- C7H8Cl3N (space group #14): r2SCAN+rVV10 average electron effective mass 8.30 m₀
- BaCrO4 (space group #88): PBEsol average electron effective mass 3.48 m₀
- Cs2NaNF6 (space group #225): PBEsol average electron effective mass 1.49 m₀
- Mg2Cr3TiS8 (space group #166): r2SCAN average electron effective mass 1.60 m₀
- SrNb6O16 (space group #38): r2SCAN average electron effective mass 0.79 m₀
- SrAsH (space group #11): PBEsol average electron effective mass 0.38 m₀
- Zn2Mg3S4Se (space group #160): r2SCAN average electron effective mass 0.23 m₀
- C12H16N2O4S (space group #5): r2SCAN+rVV10 average electron effective mass 2.30 m₀